Calculated properties

formula, space group, case, functional, remark, static dielectric constant κ, measured
In2O3, "R-3, #148", +1.5% [11-20]/[1-100] shear strain, PBEsol, doubtful, 12, -
TiSnGeO6, "P-31c, #163", -, r2SCAN, -, 21, -
NaSe, "P-1, #2", -, PBEsol, doubtful: two programs disagree under PBEsol, 11, -
Na3Sm5Rh5Ta3O24, "P21/m, #11", -, r2SCAN, -, 32, -
SrTa2S6, "P-31m, #162", -, r2SCAN, -, 53, -
Rb2SF4Br2, "I4/mmm, #139", -, PBEsol, -, 15, -
BiO2, "C2/c, #15", -, r2SCAN, -, 26, -
WO3, "P21/c, #14", -, r2SCAN, -, 74, "WO3 (monoclinic, P21/c): static permittivity 1000 (298 K, approximate value)"
CuMg2F6, P42/mnm, -, r²SCAN and HSE06, -, 6, -
SrAg2GeSeS3, "P1, #1", -, r2SCAN, -, 14, -
V2P4S13, "P-1, #2", -, r²SCAN+rVV10 and HSE06, -, 7, -
Ba4Ga6O12S, "I-43m, #217", -, r2SCAN, -, 11, -
Mg2SiGeP3Bi, "P1, #1", -, PBEsol, doubtful, 16, -
Fr2TeCl6, "Fm-3m, #225", -, PBEsol, -, 7, -
2H-CuInO2, -, -, r2SCAN, -, 8, -
CsTl2NbSe4, "I-42m, #121", in the RbTl2NbSe4 lattice, r2SCAN, -, 15, -